First-principles data

Crystal; Space group; System; Theory; Remark; Result
Cu2InAlS4; I-42m; -; r2SCAN meta-GGA; -; "n_o 2.609; refractive index n_c (E ∥ c) 2.642"
anatase (titanium(IV) oxide); -; Ti_i; r²SCAN with HSE06 band edges; further charges may be stable; "(3+/4+) transition level above the valence band 3.28 eV; (3+/4+) transition level below the conduction band 0.36 eV"
trigonal F6FeMo(11-20); P-3m1, No. 164; -; r²SCAN+U; -; surface energy 0.74 J/m2
γ-Cu5Zn8(411); -; -; r2SCAN meta-GGA; -; surface energy 1.47 J/m2
orthorhombic CdGd2Rh2; Immm, No. 71; -; r2SCAN meta-GGA; -; "gadolinium 5d density of states at the Fermi energy per eV per gadolinium atom 0.61; gadolinium 4f density of states at the Fermi energy per eV per gadolinium atom 0.025; rhodium 4d density of states at the Fermi energy per eV per rhodium atom 0.38; cadmium 4d density of states at the Fermi energy per eV per cadmium atom 0.014"
cubic Rh3V; Pm-3m, No. 221; -; r2SCAN meta-GGA; -; "Bader partial charge averaged over V sites 1.29 e; Bader partial charge averaged over Rh sites -0.43 e"
rhombohedral C14Hf21NSb13Tl(0001); R3, No. 146; slab: large; RPBE; -; "RPBE adsorption energy of H -0.83 eV; ΔE_OH* (RPBE) 0.84 eV; RPBE adsorption energy of H relative to that of OH -1.66 eV"
orthorhombic GdLiO2; Pnma, No. 62; -; r2SCAN meta-GGA; -; "Pugh ratio (K/G) 2.09; v_l 5.56 km s⁻¹; sound velocity v_T (shear mode) 3.00 km s⁻¹; mean acoustic wave velocity 3.35 km s⁻¹; T_Debye 426 K; minimum phonon thermal conductivity 1.2 W m⁻¹ K⁻¹"
Ce5Tl3; I4/mcm; -; r2SCAN meta-GGA; -; "per-atom electron population of the occupied Ce(5d) states 2.0; DOS-weighted average of E − E_F over occupied Ce 5d states -1.29 eV; per-atom electron population of the occupied Ce(4f) states 1.2; DOS-weighted average of E − E_F over occupied Ce 4f states -0.42 eV; per-atom electron population of the occupied Tl(6s) states 1.3; DOS-weighted average of E − E_F over occupied Tl 6s states -6.50 eV"
trigonal AgCsFe2I8; P-3, No. 147; -; r²SCAN+U+rVV10 shifted to the HSE06 gap; -; "calculated absorption threshold measured from the band-gap energy 0.07 eV; optical absorption edge at 10 μm⁻¹ (direct transitions only) 2.12 eV; absorption coefficient at 589 nm from direct transitions 8.9 per μm; theoretical maximum power conversion efficiency of a 0.5 μm thick solar cell from direct absorption 22.3 %"
CsBaCrO4; P21/m; -; r²SCAN+U shifted to the HSE06 gap; -; "calculated absorption threshold measured from the band-gap energy 0.34 eV; optical absorption edge at 10 μm⁻¹ (direct transitions only) 5.11 eV; absorption coefficient at 589 nm from direct transitions 0.00 per μm; theoretical maximum power conversion efficiency of a 0.5 μm thick solar cell from direct absorption 3.8 %"
monoclinic Be2Cl6Mn; C2/c, No. 15; -; HSE06 hybrid DFT; -; largest sphere-integrated Mn moment magnitude 4.38 μB
cubic Br6Fr2GdK; Fm-3m, No. 225; -; r²SCAN+rVV10 shifted to the HSE06 gap; -; "zero-frequency electronic refractive index 1.68; ε_∞ 2.83; n(589 nm) 1.71; Abbe's number 41; optical absorption edge at 1 μm⁻¹ (direct transitions only) 5.43 eV; calculated absorption threshold measured from the band-gap energy 0.07 eV"
tetragonal AlBa2Ge4Zn3; P-4m2, No. 115; -; r2SCAN meta-GGA; -; "second-order elastic constant C11 99.6 GPa; second-order elastic constant C12 49.5 GPa; second-order elastic constant C13 35.4 GPa; second-order elastic constant C33 108 GPa; second-order elastic constant C44 55.6 GPa; second-order elastic constant C66 40.5 GPa"
P21/m PbTi3O7 (001)/F-43m gallium phosphide (111)A, lattice match 3; -; -; r²SCAN+rVV10 with HSE06 band edges; -; "valence band discontinuity ΔE_v (positive if higher in PbTi3O7) -0.766 eV; conduction band discontinuity ΔE_c (positive if higher in PbTi3O7) 0.308 eV"
hexagonal barium rhodate (BaRhO3); P63/mmc, No. 194; -; PBEsol+DMFT; -; "largest long-lived d-shell local moment in the paramagnetic state 0.227 μB; max. instantaneous d moment 1.360 μB; quasiparticle mass enhancement 1.181"
monoclinic IrK3Rh2Se6; C2/m, No. 12; -; r²SCAN shifted to the HSE06 gap; -; "zero-frequency electronic refractive index 3.02; ε_∞ 9.10; n(589 nm) 3.91; birefringence Δn at long wavelengths 0.632; refractive-index anisotropy at 589 nm 1.127; optical absorption edge at 1 μm⁻¹ (direct transitions only) 1.98 eV"
orthorhombic AuBa4Pd3; Pmm2, No. 25; -; r2SCAN meta-GGA; -; "Re(ε) at 633 nm 2.7; imaginary part of the dielectric function at 633 nm 12"
rock-salt AgF; Fm-3m; holes; r²SCAN + SOC; The undoped crystal's own electrons and holes change the coefficient by 10 μV/K or more up to 10²¹ per cm³ at 300 K, up to 10²¹ at 600 K and up to 10²¹ at 900 K, and the second set's often at heavier doping and lower temperature too. Those values hang on the overlap, and on giving electrons and holes the same relaxation time. r2SCAN can close a real gap. HSE06 gives these bands a gap of 1.31 eV; "S (900 K, doping 1e+18 cm⁻³) 11 uV/K; S (900 K, doping 1e+19 cm⁻³) 13 uV/K; S (900 K, doping 1e+20 cm⁻³) 33 uV/K; S (900 K, doping 1e+21 cm⁻³) 162 uV/K"
trigonal AsO6PtSr; P312, No. 149; -; r2SCAN meta-GGA; -; "magnitude of m_s(Pt) with SOC 0.26 μB; net spin magnetic moment including spin–orbit interaction 0.88 μB per formula unit"
hexagonal Al3RuSc3Sn2; P-62m, No. 189; -; r2SCAN meta-GGA; -; "second-order elastic constant C11 147 GPa; second-order elastic constant C12 49.5 GPa; second-order elastic constant C13 61.1 GPa; second-order elastic constant C33 174 GPa; second-order elastic constant C44 75.8 GPa"
orthorhombic ordered MoAs0.5P0.5; Pmm2, No. 25; periodic 1/1 multilayer; SCAN; -; average DOS within approximately ±0.4 eV of the Fermi level 0.402 states/eV per atom
NbS3; P21/c; -; r²SCAN+rVV10; -; bulk modulus K 47 GPa
Fd-3m magnesium aluminate (100) grown on I4/m barium calcium tungstate (001), lattice match 2; -; -; r²SCAN+rVV10; -; shortest distance across the interface 1.79 angstrom